First-principles data

Formula, Symmetry, Functional, Result
Ag2 Cd1 P2 S6, "C2/c, monoclinic", HSE06+D3, volume of the conventional unit cell 960.8 Å³; number of formula units Z 4; volume per atom 21.84 Å³
Ba1 Ga2 Ni3, "P6/mmm, hexagonal", r²SCAN, conventional cell volume (Z = 1) 99.18 Å³
Ge2 Mg1 N4 Pb1, "Cm, monoclinic", PBE+D3, unit cell volume 230.1 Å³; number of formula units Z 2; volume per atom 14.38 Å³
Cs11BaYZr5As12, P1, r²SCAN, cell volume 1208 Å³; number of formula units Z 1; volume per atom 40.25 Å³
lead dioxide (PbO2), "I4/m, tetragonal", GGA-PBEsol, volume of the conventional unit cell (24 atoms) 422.3 Å³
As1 Cu3 Se4, "P-43m, cubic", LDA, cell volume V 162.6 Å³; number of formula units Z 1
Ce4 F24 Na4 Rb7 Sr1, "Cmm2, orthorhombic", r2SCAN+U, cell volume (80 atoms) 1462 Å³
Cu3 O2 Se1, "P-6m2, hexagonal", GGA-PBEsol, cell volume V (Z = 2) 161.0 Å³